Calculated properties

| crystal | space group | system | theory | uniaxial tensile stress (negative in compression) [GPa] |
|---|---|---|---|---|
| cadmium zinc tin oxide CdZnSnO4 | No. 51 | -3% uniaxial deformation along [001], cell otherwise fixed | PBEsol | -6.274 |